compound; symmetry; method; result
Rb2Pt3S4; Fmmm, orthorhombic; r2SCAN; unit cell volume (Z = 4) 913.8 Å³
SbI3; P63/mmc; HSE06+D3; "unit cell volume (Z = 2) 352.6 Å³; volume per atom 44.07 Å³"
EuCuGa2; Cmcm, orthorhombic; r2SCAN; "unit cell volume 314.2 Å³; number of formula units Z 4"
InB3N2P2; P3m1, trigonal; LDA; "unit cell volume 87.29 Å³; number of atoms in the cell 8"
Cs3RbPb4Br12; Pm; PBEsol; "unit cell volume 724.0 Å³; number of formula units Z 1"
In6SbO12; R-3, rhombohedral; r2SCAN; "unit cell volume (hexagonal axes) 701.1 Å³; number of atoms in the cell 57"
ZnCd3O4; P-43m, cubic; PBE; "unit cell volume 125.8 Å³; number of atoms in the cell 8; volume per atom 15.73 Å³"
CuCd3InS5; C2, monoclinic; r2SCAN; "unit cell volume 947.2 Å³; number of atoms in the cell 40; volume per atom 23.68 Å³"
A15 V3Au; -; MACE-MPA-0 (machine-learned potential); "unit cell volume 116.9 Å³; number of atoms in the cell 8"
Ge5Si9; Imm2, orthorhombic; MACE-MPA-0 (machine-learned potential); unit cell volume (28 atoms) 598.3 Å³
MgZn2O3; P3m1; LDA; unit cell volume (6 atoms) 68.69 Å³
NaCd2AlSe4; I-42m, tetragonal; r²SCAN+rVV10; "unit cell volume 434.6 Å³; number of formula units Z 2"
SrMg2Cu2; I4/mmm, tetragonal; optB88-vdW; "unit cell volume 219.7 Å³; number of atoms in the cell 10; volume per atom 21.97 Å³"
Ba4SbAsO; Cmcm, orthorhombic; r²SCAN+rVV10; unit cell volume (28 atoms) 961.0 Å³
Sc2Se3; R-3; PET-OMat-S (machine-learned potential); unit cell volume (hexagonal axes, 30 atoms) 750.3 Å³
PdB; Pnma, orthorhombic; PBEsol; "unit cell volume (8 atoms) 81.42 Å³; volume per atom 10.18 Å³"